Task: estimate the r2SCAN+U+rVV10 result for K3Na8Fe(NO3)2(SO4)6·6H2O (R-3).
Answer: mean O Bader volume 16.9 Å³

Task: estimate the DFT-r2SCAN result for Ti2Co2CuAl5 (P4/mbm).
Answer: mean Ti Bader volume 11.0 Å³, mean Co Bader volume 24.0 Å³, mean Cu Bader volume 16.9 Å³ and mean Al Bader volume 10.7 Å³

Q: What does r2SCAN+rVV10 give for triniobium octachloride (Nb₃Cl₈) (P3̄m1, No. 164)?
A: The mean Nb Bader volume is 13.2 Å³ and the mean Cl Bader volume is 25.2 Å³.

Q: What does r2SCAN+rVV10 give for RbCeMgTe₃ (rubidium cerium magnesium telluride) (Cmcm, No. 63)?
A: The mean Rb Bader volume is 30.3 Å³, the mean Ce Bader volume is 22.8 Å³, the mean Mg Bader volume is 7.2 Å³ and the mean Te Bader volume is 54.4 Å³.

Q: What does r2SCAN+rVV10 give for Na₂AgU₂Se₆ (sodium silver uranium selenide) (C2/m, No. 12)?
A: The mean Na Bader volume is 9.5 Å³, the mean Ag Bader volume is 20.8 Å³, the mean U Bader volume is 20.0 Å³ and the mean Se Bader volume is 35.7 Å³.

Task: estimate the DFT-r2SCAN result for La2Ru2In (C2/c).
Answer: mean La Bader volume 23.1 Å³, mean Ru Bader volume 24.3 Å³ and mean In Bader volume 24.4 Å³

Q: What does DFT-r2SCAN give for MnPt2Zn (I4/mmm)?
A: The mean Mn Bader volume is 9.9 Å³, the mean Pt Bader volume is 18.7 Å³ and the mean Zn Bader volume is 10.5 Å³.

Q: What does DFT-r2SCAN give for B19 NbPt?
A: The mean Nb Bader volume is 13.2 Å³ and the mean Pt Bader volume is 19.3 Å³.

Q: What does DFT-r2SCAN give for KNa₅H₆ (potassium sodium hydride) (C2/m, No. 12)?
A: The mean K Bader volume is 21.1 Å³, the mean Na Bader volume is 10.2 Å³ and the mean H Bader volume is 18.5 Å³.

Q: What does r2SCAN+rVV10 give for Y₆SnSb₅ (yttrium tin antimonide) (C2/m, No. 12)?
A: The mean Y Bader volume is 17.0 Å³, the mean Sn Bader volume is 42.2 Å³ and the mean Sb Bader volume is 42.1 Å³.

Q: What does DFT-r2SCAN give for RhGaGe (rhodium gallium germanide) (Ima2, No. 46)?
A: The mean Rh Bader volume is 17.0 Å³, the mean Ga Bader volume is 13.8 Å³ and the mean Ge Bader volume is 16.1 Å³.

Task: estimate the r2SCAN+rVV10 result for C₁₀H₁₁NO₄ (P1̄, No. 2).
Answer: mean C Bader volume 9.2 Å³, mean H Bader volume 6.2 Å³, mean O Bader volume 15.9 Å³ and mean N Bader volume 7.1 Å³